PbSnCdSe3 (lead tin cadmium selenide) [Imm2, no. 44] / SevenNet-0 (machine-learned potential) / unit cell volume 325.6 Å³ / number of atoms in the cell 12 / volume per atom 27.14 Å³
half-Heusler ScNiSb [F-43m] / PBEsol / volume of the unit cell (Z = 4) 219.9 Å³ / volume per atom 18.32 Å³
Mg3Se2Te2Zn [Cmmm, no. 65] / r2SCAN / unit-cell volume 369.5 Å³ / number of formula units Z 2
GeSi4 [R3m] / PBEsol / volume of the unit cell (hexagonal axes) 615.1 Å³ / number of formula units Z 6
YCu3O4 (yttrium copper oxide) [Pm-3n, no. 223] / r2SCAN / unit cell volume (16 atoms) 175.2 Å³
Sr2GdInS4 (strontium gadolinium indium sulfide) [I4/mmm, no. 139] / PBE / cell volume V (16 atoms) 429.6 Å³ / volume per atom 26.85 Å³
Zr2GeSiO8 [I-4] / N12 / unit-cell volume 238.7 Å³ / number of formula units Z 2
Mn3S12Sb4Sm2 [C2/m, no. 12] / r2SCANh / conventional cell volume 933.2 Å³ / number of atoms in the cell 42 / volume per atom 22.22 Å³
Sr2ZnSi (strontium zinc silicide) [P21/m, no. 11] / r2SCAN / unit cell volume 235.6 Å³ / number of atoms in the cell 8
Ga2TiO5 (gallium titanium oxide) [C2/c, no. 15] / r2SCAN / unit cell volume (32 atoms) 323.8 Å³
Cs2KRhF6 [Fm-3m] / r2SCAN / unit-cell volume 744.1 Å³ / number of formula units Z 4 / volume per atom 18.60 Å³
In2PaNbO8 [Cmmm] / r2SCAN / volume of the conventional unit cell (24 atoms) 317.5 Å³